formula, symmetry, method, result
α-PbO, P4/nmm, TASK, CBM effective mass 0.36 mₑ
MgPuN2, C2/m, DFT-r2SCAN, me* at 7° from a 8.8 mₑ; electron effective mass along b 11 mₑ; electron effective mass along a direction 7° from the reciprocal axis c* 27 mₑ
TlIn2TiI6, P1, r2SCAN+U+rVV10 shifted to the HSE06 gap, theoretical onset–gap separation (E_onset − E_gap) 0.07 eV; photon energy at which the direct absorption coefficient reaches 10 μm⁻¹ 2.78 eV; direct-transition absorption coefficient α(589 nm) 8.3 per μm; ideal solar conversion efficiency of a 0.5 micron thick PV cell without phonon-assisted absorption 23.8 %
Zn4B6O12Se, I-43m, DFT-r2SCAN, modulus of elasticity in shear 89.2 GPa; modulus of elasticity in tension 231 GPa; Poisson's ratio ν 0.30; volumetric mass density 4.39 g/cm3; bulk modulus under hydrostatic loading 191 GPa; universal elastic anisotropy index 0.07